First-principles data

* hexagonal W2TiCoS6 [P63/mcm]: r2SCAN+rVV10 E_f -0.98 eV/atom
* monoclinic SbClF6 [C2/m]: r2SCAN+rVV10 E_f -1.91 eV/atom
* monoclinic TaNaI6 [C2/m]: r2SCAN+D3(BJ) E_f -1.00 eV/atom
* monoclinic NaH5P2O6 [Cc]: r²SCAN E_f -1.56 eV/atom
* trigonal Sn3MoTe8 [P3m1]: rev-vdW-DF2 E_f -0.03 eV/atom
* orthorhombic PtFe7 [Pmmm]: HSE (remark: doubtful: it includes the strain energy of another functional's geometry) E_f -0.13 eV/atom
* rhombohedral Mo2CrTe4Se2 [R3m]: r2SCAN+rVV10 E_f -0.37 eV/atom
* tetragonal CaRb2Cl2Br2 [I4/mmm]: HSE (remark: doubtful: it includes the strain energy of another functional's geometry) E_f -2.20 eV/atom
* β-Fe2PO5 [I41/amd]: GGA-PBEsol (remark: not the ground state) E_f -1.69 eV/atom
* orthorhombic Mo2Cu2O5 [Pmma]: r²SCAN E_f -1.57 eV/atom
* monoclinic (H3O)2GeF6·2H2O [P21/c]: r2SCAN+rVV10 E_f -1.62 eV/atom
* tetragonal Al2ScLa [P4/mmm]: PET-OMat-S (machine-learned potential) E_f -0.40 eV/atom
* tetragonal Pd2RhMg3 [P4/mmm]: r²SCAN E_f -0.67 eV/atom
* LuTa7O19 [P-6c2]: r²SCAN E_f -3.18 eV/atom
* trigonal Cu2AgSe2 [P-3m1]: r2SCAN+rVV10 E_f -0.06 eV/atom
* tetragonal KRb3O2 [P-4m2]: r²SCAN E_f -1.11 eV/atom
* trigonal Al2ZnAu2La [P-3m1]: TM E_f -0.49 eV/atom
* SrLa2AlO [P4/mmm]: r2SCAN+D4 E_f -1.39 eV/atom
* cubic InEr3O [Pm-3m]: r²SCAN E_f -1.84 eV/atom
* cubic GaSc3N [Pm-3m]: GGA-PBEsol E_f -1.26 eV/atom
* tetragonal Pt2KB [P4/mmm]: r2SCAN+rVV10 E_f -0.23 eV/atom
* triclinic AcHgRb2F8 [P-1]: r²SCAN E_f -2.92 eV/atom
* Yb4Zr3O12 [P1]: r²SCAN E_f -3.62 eV/atom
* orthorhombic Sn3CaS4 [Cmmm]: r²SCAN E_f -0.89 eV/atom
* La3Ta0.5Sb0.5O7 [Cmcm], random substitutional alloy: r²SCAN E_f -3.40 eV/atom
* orthorhombic Ir2Ca3Ge2 [Pbcm]: r²SCAN E_f -0.77 eV/atom
* Ba6Pt2Au [P-31m]: GGA-PBEsol E_f -0.57 eV/atom
* tetragonal ScSi3N5 [I4/m]: r²SCAN E_f -1.40 eV/atom
* Nb3Rh4Sb4 [P-43m]: r²SCAN E_f -0.52 eV/atom
* ThMn2Si2 [I4/mmm]: r²SCAN E_f -0.64 eV/atom
* tetragonal NaCoBa2N [P4/mmm]: PET-OMat-S (machine-learned potential) E_f -0.14 eV/atom
* tetragonal Sn2NiRhCa [I-4m2]: GGA-PBEsol E_f -0.45 eV/atom